DFT results

## La3MnFeS7 (P63)
r²SCAN results
absolute value of the nuclear quadrupole coupling constant of manganese: 4.28 MHz
highest ν_NQR(Mn): 1.28 MHz
EFG tensor eigenvalue Vzz for Fe: -0.45 ×10²¹ V/m²
electric field gradient asymmetry η at the iron nucleus: 0.00

## monoclinic La6Ge2BiTe3 (C2/m, no. 12)
r²SCAN+rVV10 results
absolute value of the nuclear quadrupole coupling constant of bismuth: 59.6 MHz
highest ν_NQR(Bi): 9.87 MHz

## LaFe2Ga2B (P4/mmm)
r²SCAN results
absolute value of the nuclear quadrupole coupling constant of boron: 1.35 MHz
highest ν_NQR(B): 0.675 MHz

## tetragonal Ti2Rh5ZnB2 (P4/mbm, no. 127)
r²SCAN results
absolute value of the nuclear quadrupole coupling constant of zinc: 4.46 MHz
highest ν_NQR(Zn): 1.34 MHz
EFG tensor eigenvalue Vzz for B: -0.37 ×10²¹ V/m²
electric field gradient asymmetry η at the boron nucleus: 0.97
absolute value of the nuclear quadrupole coupling constant of boron: 0.364 MHz
highest ν_NQR(B): 0.208 MHz

## tetragonal Pd2AuBi2 (P4/mbm, no. 127)
r²SCAN results
absolute value of the nuclear quadrupole coupling constant of bismuth: 271 MHz
highest ν_NQR(Bi): 44.4 MHz

## CuMg2Se3 (P63/mcm)
r²SCAN results
absolute value of the nuclear quadrupole coupling constant of magnesium: 2.21 MHz
highest ν_NQR(Mg): 0.663 MHz
EFG tensor eigenvalue Vzz for Se: -9.39 ×10²¹ V/m²
electric field gradient asymmetry η at the selenium nucleus: 0.04

## tetragonal CuGaAl2 (P4/mmm, no. 123)
r²SCAN results
absolute value of the nuclear quadrupole coupling constant of aluminum: 1.97 MHz
highest ν_NQR(Al): 0.590 MHz

## cubic Rb4Mg3VF12 (Im-3m, no. 229)
r²SCAN+U results
absolute value of the nuclear quadrupole coupling constant of magnesium: 2.28 MHz
highest ν_NQR(Mg): 0.685 MHz
EFG tensor eigenvalue Vzz for V: 0.00 ×10²¹ V/m²

## Hf2SbSe6 (C2/m)
r²SCAN+rVV10 results
absolute value of the nuclear quadrupole coupling constant of antimony: 72.8 MHz
highest ν_NQR(Sb): 21.8 MHz

## BaPd2InSb (P4/nmm)
r²SCAN+rVV10 results
absolute value of the nuclear quadrupole coupling constant of indium: 105 MHz
highest ν_NQR(In): 17.4 MHz
EFG tensor eigenvalue Vzz for Sb: -20.0 ×10²¹ V/m²
electric field gradient asymmetry η at the antimony nucleus: 0.00
absolute value of the nuclear quadrupole coupling constant of antimony: 263 MHz
highest ν_NQR(Sb): 78.8 MHz

## trigonal Cs2RbBi2Br9 (P321, no. 150)
r²SCAN+rVV10 results
absolute value of the nuclear quadrupole coupling constant of rubidium: 2.37 MHz
highest ν_NQR(Rb): 1.18 MHz
EFG tensor eigenvalue Vzz for Bi: -2.98 ×10²¹ V/m²
electric field gradient asymmetry η at the bismuth nucleus: 0.00
absolute value of the nuclear quadrupole coupling constant of bismuth: 30.4 MHz
highest ν_NQR(Bi): 5.06 MHz

## double perovskite La2MgRhO6
r²SCAN results
absolute value of the nuclear quadrupole coupling constant of magnesium: 2.09 MHz
highest ν_NQR(Mg): 0.569 MHz
EFG tensor eigenvalue Vzz for Rh: -16.8 ×10²¹ V/m²
electric field gradient asymmetry η at the rhodium nucleus: 0.10